First-principles data

Cu2BaP4 (I4/mmm) / DFT-r2SCAN / crystal density 4.86 g/cm^3 / formation energy with respect to competing phases 46 meV atom⁻¹ / atomization energy per atom 3.87 eV per atom / electronic density of states at the Fermi level N(E_F) 0.27 per eV per atom
MnLiS2 (Pnnm) / r2SCAN+rVV10 / current spin polarization along the optimal direction 0.0 % / maximum altermagnetic spin splitting 0.00 eV / avg. altermagnetic splitting ΔE_avg 0.000 eV / altermagnetic (AM) stabilisation energy ΔE = min(E_non-AM) − min(E_AM) -85.1 meV per magnetic atom
MgLuLiSe3 (R3m) / r2SCAN+rVV10 / E_f -1.71 eV per atom
AlBaGe (P-6m2), +2.25% biaxial strain parallel to (0001), zero out-of-plane strain / PET-OMAD-S (machine-learned potential) / lowest optical-branch frequency at the BZ center (negative for an imaginary mode) 42.25 cm⁻¹
TcFeO3 (Pna21) / DFT-HSE06 / theoretical E_g (direct) 1.73 eV / crystal density 6.42 g/cm^3
AuLiMg2 (R-3m), 2/2 SL / DFT-PBEsol / crystal density 5.787 g/cm^3 / mean NN distance 2.741 Å / a-axis length 4.650 Å / unit-cell parameter c 23.22 Å / mean interatomic distance between lithium and its 8 nearest neighbouring atoms 2.917 Å / mean interatomic distance between gold and its 8 nearest neighbouring atoms 2.822 Å
CuErAs2 (P4/nmm) / DFT-r2SCAN / E_f -0.92 eV per atom
ullmannite-type PdSbS (P213) / linear response in PBEsol / λ 0.43